- YCsTe2 (space group R-3m): r2SCAN unit-cell volume (hexagonal axes, Z = 3) 477.6 Å³
- ScHBrI (space group R3m): rVV10 volume of the conventional unit cell (hexagonal axes, Z = 3) 262.4 Å³
- Al5InN6 (space group P3m1): HSE06 cell volume V (Z = 1) 134.0 Å³
- VZn2Se4 (space group I-4): SevenNet-l3i5 (machine-learned potential) unit cell volume 348.8 Å³, number of formula units Z 2, volume per atom 24.92 Å³